When Ti$_2$NbMn$_2$ (space group Cmcm, orthorhombic) is calculated with r2SCAN meta-GGA, the site-resolved magnetic moment (Nb) is -0.14 μB.